{"compound": "monoclinic Y2SiO5(10-1) covered by zinc-blende ZnTe(110)", "method": "r²SCAN+rVV10", "work of separation [J/m²]": 0.71, "minimum interfacial distance [Å]": 1.96, "interface dipole (ID) [eV]": 1.33}